Calculated properties

Calculations on L10 FeNi (P4/mmm) with DFT-LDA yield a net moment of 3.08 μB/formula unit.
With DFT (r2SCAN), we obtain for Ba3HfO5 (P21/m, no. 11) a magnetic moment of 0.00 μB/formula unit.
Calculations on Pa2Mo3Si4 (P21/c, no. 14) with DFT (r2SCAN) yield a net magnetisation of 0.00 μB per formula unit.
With HSE03, we obtain for HfV3O8 (C2/m) (remark: another spin order may be lower) a magnetic moment of 3.0 μB/formula unit.